Simulation summary

With r²SCAN, we obtain for monoclinic zirconium disulfide (space group C2/m) a volume of the conventional unit cell (Z = 6) of 417.0 Å³.